| Compound | Symmetry | Functional | Result |
|---|---|---|---|
| MgTi2Co2 | No. 127 | r²SCAN | mean Bader charge (Mg) 1.48 e; mean Bader charge (Ti) 1.18 e; mean Bader charge (Co) -1.92 e |
| Mg3Rh2AgIn3 | No. 189 | r²SCAN | mean Bader charge (Mg) 1.55 e; mean Bader charge (Rh) -1.33 e; mean Bader charge (Ag) -1.69 e; mean Bader charge (In) -0.10 e |
| TiNb2Ge6 | No. 21 | r²SCAN | mean Bader charge (Ti) 1.29 e; mean Bader charge (Nb) 0.95 e; mean Bader charge (Ge) -0.53 e |
| RaAl4 | No. 139 | r²SCAN | mean Bader charge (Ra) 1.18 e; mean Bader charge (Al) -0.30 e |
| YPt2In2 | No. 129 | r²SCAN | mean Bader charge (Y) 1.83 e; mean Bader charge (Pt) -1.28 e; mean Bader charge (In) 0.37 e |
| Zn2PAt | No. 122 | r2SCAN+rVV10 | mean Bader charge (Zn) 0.64 e; mean Bader charge (P) -0.86 e; mean Bader charge (At) -0.41 e |
| CaMg4 | No. 87 | r²SCAN | mean Bader charge (Ca) 1.19 e; mean Bader charge (Mg) -0.30 e |
| Tl3NbO4 | No. 44 | r²SCAN | mean Bader charge (Tl) 0.73 e; mean Bader charge (Nb) 2.64 e; mean Bader charge (O) -1.21 e |
| AgCu2Br6 | C2/c | r2SCAN+U+rVV10 | mean Bader charge (Ag) 0.68 e; mean Bader charge (Cu) 0.68 e; mean Bader charge (Br) -0.34 e |
| Fr2CaBr4 | No. 139 | r2SCAN+rVV10 | mean Bader charge (Fr) 0.86 e; mean Bader charge (Ca) 1.55 e; mean Bader charge (Br) -0.82 e |
| La2PdN | No. 63 | r²SCAN | mean Bader charge (La) 1.50 e; mean Bader charge (Pd) -1.18 e; mean Bader charge (N) -1.82 e |
| Y2ZnTiO6 | No. 146 | r²SCAN | mean Bader charge (Y) 2.25 e; mean Bader charge (Zn) 1.35 e; mean Bader charge (Ti) 2.31 e; mean Bader charge (O) -1.36 e |